Calculated properties

Al₃RuMn (P4mm, #99) was studied in r2SCAN meta-GGA, where its volume of the unit cell (Z = 2) equals 137.7 Å³.
HgCdZnO₃ (P1, #1) was studied in MACE-MPA-0+D3(BJ) (machine-learned potential), where its volume of the unit cell equals 184.5 Å³ and its number of atoms in the cell equals 12.
D022 NbAl3 (I4/mmm) was studied in PET-MAD-S 1.6 (machine-learned potential), where its volume of the unit cell (Z = 2) equals 126.1 Å³ and its volume per atom equals 15.76 Å³.
Cu2NbAs2 (P-3m1) was studied in HSE06 hybrid DFT, where its volume of the unit cell equals 81.36 Å³ and its number of formula units Z equals 1.